Ti$_2$Ge [P$\bar{6}$2m, no. 189] | r²SCAN+SOC | unit-cell volume: 146.2 Å³ | number of atoms in the cell: 9
bcc niobium | optB88-vdW | unit-cell volume: 36.55 Å³ | number of atoms in the cell: 2
HfNb$_3$C$_4$ [C2/m, no. 12] | DFT (r2SCAN) | unit-cell volume (Z = 2): 184.5 Å³
Sn3SiO8 [P2] | DFT-PBE | unit-cell volume: 136.0 Å³ | number of formula units Z: 1
Pd$_3$Pb$_2$S$_2$ [I2$_1$3, no. 199] | r²SCAN+rVV10 | unit-cell volume: 577.6 Å³ | number of atoms in the cell: 28
delta′-niobium nitride [P6$_3$/mmc, no. 194] | DFT (r2SCAN) | unit-cell volume (Z = 2): 42.62 Å³
Ca4SiTe2 [I-42d] | DFT (r2SCAN) | unit-cell volume (28 atoms): 816.5 Å³
Mn2Os(CN)6 (manganese(II) hexacyanoosmate(II)) [P-31m] | DFT (r2SCAN) | unit-cell volume (Z = 1): 212.7 Å³ | volume per atom: 14.18 Å³
IrO$_2$Cl [Cmcm, no. 63] | DFT (r2SCAN) | unit-cell volume: 273.6 Å³ | number of formula units Z: 4 | volume per atom: 17.10 Å³
Ti$_2$Fe$_2$Ni$_2$GaAl [P$\bar{4}$m2, no. 115] | DFT (r2SCAN) | unit-cell volume (8 atoms): 100.0 Å³
Sr2PbO4-type manganese orthogermanate | r²SCAN+U | unit-cell volume: 144.5 Å³ | number of atoms in the cell: 14
Ir$_2$CoNi [I$\bar{4}$m2, no. 119] | DFT-PBEsol | unit-cell volume (Z = 2): 97.24 Å³